Calculated properties

When the Mössbauer hyperfine parameters of 121Sb in ZrY₃Sb₄ (P2/c) is calculated with r2SCAN+rVV10, the average Mössbauer isomer shift (IS) referenced to InSb is 1.51 mm/s. We ran r2SCAN on Sr2BiPoO6 (P21/c) and found that its g(E_F) is 0.15 per eV per atom. We ran r2SCAN on the 121Sb Mössbauer spectrum of FeTi3Sb2(PO4)6 (R3) and found that its average Mössbauer isomer shift (IS) referenced to InSb is -5.89 mm/s. When Mn₂K₂RbF₇ (I4/mmm) is calculated with r2SCAN+U and HSE06, the static relative permittivity is 9.5.